First-principles data

Rb2K2I (space group P4/mmm) | r²SCAN+rVV10 | cell volume V (15 atoms): 1016 Å³
ordered Zr2Te0.5Se0.5 (space group C2/m, #12) | DFT (r2SCAN) | cell volume V: 559.1 Å³ | number of atoms in the cell: 24